Simulation summary

| Crystal | Symmetry | Method | Remark | Total spin moment per formula unit [μB] |
|---|---|---|---|---|
| Fe<sub>8</sub>V<sub>4</sub>La | No. 139 | DFT-r2SCAN | - | 10.98 |
| NiLa<sub>3</sub>Si<sub>3</sub> | No. 44 | DFT-r2SCAN | the magnetic order is undecided | 0.58 |
| Pu<sub>3</sub>Na<sub>3</sub>TeS<sub>8</sub> | No. 166 | DFT-r2SCAN | - | 15.0 |
| MoZnTeO<sub>6</sub> | No. 18 | r²SCAN+D4 | - | 0.00 |
| Rh<sub>3</sub>OsHf<sub>3</sub>Mg | No. 129 | DFT-PBE | - | 0.00 |
| TaW3 | Imma | DFT-r2SCAN | - | 0.00 |
| Fe22GaB6 | Fm-3m | DFT-r2SCAN | - | 54.81 |
| TiN (titanium nitride) | No. 187 | DFT-r2SCAN | another spin order may be lower | 0.77 |